| Crystal | Space group | Method | E above hull [meV per atom] | Atomization energy per atom [eV per atom] | Mass per unit volume [g cm⁻³] | Spin-orbit-corrected formation energy per atom [eV per atom] |
|---|---|---|---|---|---|---|
| K3LaPu2S6 | C2/m | r2SCAN+rVV10 | 1 | 4.79 | 4.72 | -2.036 |